| Compound | Symmetry | Theory | g(E_F) [per eV per atom] |
|---|---|---|---|
| HfAuZn | P-62m, no. 189 | DFT (r2SCAN) | 0.24 |
| HfCl3 | P63/mcm | r2SCAN+rVV10 | 0.10 |
| La6ZnSe5 | C2/m, no. 12 | r2SCAN+rVV10 | 0.51 |
| WFe14Ge | Cmmm, no. 65 | DFT (r2SCAN) | 0.59 |